Compound; Space group; Theory; Imaginary part of the interband dielectric function at 0.5 eV; Imaginary part of the interband dielectric function at 0.75 eV; Imaginary part of the interband dielectric function at 1 eV; Imaginary part of the interband dielectric function at 1.25 eV; Imaginary part of the interband dielectric function at 1.5 eV; Imaginary part of the interband dielectric function at 2 eV
Ca3Au4Zn4; Immm, No. 71; r2SCAN meta-GGA; 128; 61; 27; 17; 18; 9.1